Simulation summary

Task: estimate the DFT-r2SCAN result for O9 Se3 Sm2 [No. 2].
Answer: elastic stiffness C11 126 GPa, elastic stiffness C12 21.4 GPa, elastic stiffness C13 23.5 GPa, elastic stiffness C22 70.4 GPa, elastic stiffness C23 20.8 GPa and elastic stiffness C33 97.0 GPa

Task: estimate the DFT-r2SCAN result for GaAl4P5 [Imm2].
Answer: specific heat capacity at constant volume cV (T = 298 K) 0.621 J/g·K

Task: estimate the r2SCAN + spin-orbit coupling result for p-type conduction in Ca1 S3 Sr2 [No. 164].
Answer: maximum S²σ/τ at 300 K 9.5 ×10¹⁰ W/(m K² s) and maximum S²σ/τ at 900 K 44 ×10¹⁰ W/(m K² s)

Q: What does DFT-r2SCAN give for B2 NiAl [Pm-3m] (at 600 K)?
A: The Λ_median of heat-carrying phonons is 18 nm, the median group velocity of heat-carrying phonons is 3.7 km/s and the median lifetime of the phonons responsible for heat conduction is 4.6 ps.

Q: What does DFT-r2SCAN give for Co1 Ho1 In5 [No. 123]?
A: The average Ho Bader charge is 1.37 e, the average Co Bader charge is -0.49 e and the average In Bader charge is -0.18 e.

Q: What does DFT-HSE06 give for the Br5 In1 Tl4 (110) surface [No. 87] (film 14.6 angstroms in thickness)?
A: The surface energy is 0.1 J m⁻².

Task: estimate the DFT-r2SCAN result for Ag1 Cu1 La1 Sn2 [No. 119].
Answer: density of states at the Fermi level 0.28 per eV per atom

Task: estimate the DFT-r2SCAN result for C6 Co1 Er1 N6 [No. 194].
Answer: E_form -0.1 eV atom⁻¹

Task: estimate the DFT (LDA) result for In3 Zr5 [No. 193].
Answer: electronic DOS in a window of about ±0.4 eV centered on the Fermi energy 1.062 states/eV per atom

Q: What does r2SCAN+rVV10 shifted to the HSE06 gap give for Rb1 Sb1 Zn1 [No. 187]?
A: The calculated energy difference ΔE (absorption onset minus band gap) is 0.13 eV, the direct optical absorption onset E_onset at 10 μm⁻¹ is 1.62 eV and the maximum theoretical PV efficiency for a 0.5-micrometer-thick absorber (direct absorption only) is 28.9 %.

Task: estimate the r2SCAN+U shifted to the HSE06 gap result for F2 Fe1 H3 K2 O8 P2 [No. 4].
Answer: RI at 589 nm (14° from the c axis) 1.56, n (E ∥ b, λ = 589 nm) 1.60 and refractive index at 589 nm in a direction 17° from the a axis 1.62

Q: What does DFT-r2SCAN give for N3 O2 Zr8 [No. 12]?
A: The elastic stiffness C46 is 3.7 GPa.

Task: estimate the DFT-PBEsol result for Ca1 Co2 Ga1 Y1 [No. 44] (remark: without LO-TO splitting).
Answer: highest phonon wavenumber at q = 0 (without LO–TO splitting) 225 1/cm

Task: estimate the DFT-r2SCAN result for C1 Co1 Ru2 Sc1 [No. 123].
Answer: unscreened intraband plasma energy 3.11 eV, smallest principal value of unscreened ħω_p 2.95 eV, lowest plasmon energy 14.02 eV, αs (opaque sample) 48 %, visible transmittance T_vis at a film thickness of 10 nm 19 % and hyperbolic bandwidth 0.00 eV

Task: estimate the DFT-r2SCAN result for the a-ZrO2–Ca interface (remark: a learned potential made the glass).
Answer: vacuum work function of the separated metal slab 2.89 eV

Task: estimate the DFT-r2SCAN result for the a-HfO2–crystalline MoRu interface, with 7 interfacial O atoms per nm² (remark: a learned potential made the glass; this method failed its lab check).
Answer: effective work function (EWF) 4.849 eV